First-principles data

| crystal | symmetry | functional | average high-frequency dielectric constant | directionally averaged long-wavelength refractive index |
|---|---|---|---|---|
| zinc metavanadate | C2 | GGA-PBEsol | 4.610 | 2.147 |